DFT results

We ran HSE06 with spin-orbit coupling where it matters, averaged at 300 K on B1 ytterbium monotelluride and found that its HSE06 mean hole effective mass m$_{h}$* is 1.20 m₀.